First-principles data

MoMnAs (P4/nmm), -3% uniaxial strain along [100]; GGA-PBEsol; lattice parameter c 6.358 Å; density ρ 8.355 g/cm³; mean nearest-neighbor separation 2.509 Å; shortest bond length from Mn to its first coordination sphere 2.449 Å; distance from Mn to its farthest first-shell neighbor 2.805 Å; ⟨ε_⊥⟩ 1.331 %
MoSi2-type Ti2Pd (I4/mmm), -1.5% biaxial strain in the (100) plane; r2SCAN meta-GGA; lattice parameter c 9.772 Å; density ρ 7.139 g/cm³; mean nearest-neighbor separation 2.718 Å; shortest bond length from Pd to its first coordination sphere 2.718 Å; distance from Pd to its farthest first-shell neighbor 2.718 Å; strain along the (100) plane normal 1.435 % [experiment: unstrained Ti2Pd (C11b, I4/mmm): a = 3.09, c = 10.04 Å]